DFT results

PBEsol+DMFT at 600 K with a fixed double counting run on Co2TiIn (space group Pmma, No. 51) finished: minimum of the magnetic-ion character at the VBM and at the CBM (DMFT, 0 if gapless or if the gap is set by a wide band) = 0.00 %
r2SCAN run on CsGaCdBr6 (space group P312, No. 149), on the lattice of CsScCdBr6 finished: lowest q = 0 optical phonon frequency ν_opt (minus sign if imaginary) = 35.65 cm^-1
r²SCAN+U run on BaCaVF7 (space group P2_1/c, No. 14) finished: Js = 0.16 T
r2SCAN run on (010)-oriented Sr2RhIrO6 surface (space group C2/m, No. 12), Sr2RhIrO6 termination above Sr2RhIrO6 finished: Rh magnetic moment (topmost sites, within atomic spheres) = 0.66 Bohr magnetons, Ir magnetic moment (topmost sites, within atomic spheres) = 0.33 Bohr magnetons
HSE06 run on YMoN3 (space group C2/c, No. 15) finished: calculated minimum direct band gap = 3.20 eV
HSE06 run on Cu2ZrS3 (space group C2/m, No. 12) finished: calculated min. direct gap = 1.605 eV
GW (G0W0@HSE06) run on GaPOS3 (space group P1), +2.4% uniaxial strain along [001], other dimensions held finished: calculated min. direct gap = 5.295 eV
r²SCAN+U run on (10-11)-oriented Fe2(SeO3)3 surface (space group P6_3/m, No. 176), O termination above Se finished: out-of-plane displacement of outer oxygen atoms (positive away from the slab centre) = 0.04 angstrom
r²SCAN+rVV10 run on C12H9I2N3Pb (space group Cc, No. 9) finished: mean Bader basin volume V_Bader of Pb = 26.2 Å³, mean Bader basin volume V_Bader of C = 9.9 Å³, mean Bader basin volume V_Bader of N = 14.8 Å³, mean Bader basin volume V_Bader of H = 6.2 Å³, mean Bader basin volume V_Bader of I = 52.2 Å³
PET-MAD-S 1.6+D3(BJ) (machine-learned potential) run on Mg5STe4 (space group I-4m2, No. 119) finished: cell volume per atom = 30.6 A^3/atom
HSE06+SOC run on PbZrO3 (space group P4mm, No. 99), hole carriers finished: highest power factor normalised by the relaxation time at 300 K = 7.1 ×10¹⁰ W/(m K² s), highest power factor normalised by the relaxation time at 600 K = 19 ×10¹⁰ W/(m K² s), highest power factor normalised by the relaxation time at 900 K = 37 ×10¹⁰ W/(m K² s)
r2SCAN run on (100)-oriented Mn2Ga2Ge surface (space group C2/m, No. 12), a half-occupied layer of Ge termination above MnGa finished: out-of-plane displacement of outer germanium atoms (positive away from the slab centre) = -0.14 angstrom